r2SCAN meta-GGA gives CaPb4O5 (I4/m, No. 87) a net magnetic moment μ of 0.00 Bohr magnetons per atom. r2SCAN meta-GGA predicts that L21 Ir2MnAl has a net magnetic moment μ of 0.00 Bohr magnetons per atom.